DFT results

Calculations on ZrCoAl<sub>5</sub> in P4/mmm with r2SCAN yield a states at the Fermi level per eV per atom of its element (Zr 4d) of 0.57, a states at the Fermi level per eV per atom of its element (Co 3d) of 0.46 and a states at the Fermi level per eV per atom of its element (Al 3p) of 0.15.

Calculations on LaLuO<sub>3</sub> (100) (Pnma) grown on SnO<sub>2</sub> (100) (P4<sub>2</sub>/mnm) with r2SCAN+rVV10 yield a work of separation of 2.14 J/m², a shortest distance across of 2.02 Å and an interface dipole of -1.77 eV.

With r2SCAN, we obtain for KLiS in P6<sub>3</sub>/mmc a computed least direct gap of 3.36 eV.

Calculations on Ba<sub>2</sub>AgBi<sub>3</sub> in Pmm2 with r2SCAN+rVV10 (remark: metallic, and in good metals electrons carry most of the heat) yield a bulk over shear modulus of 4.91, a longitudinal sound speed of 2.43 km/s, a transverse sound speed of 0.97 km/s, a mean sound speed of 1.10 km/s, a Debye temperature of 99 K and a minimum lattice thermal conductivity of 0.22 W/(m K).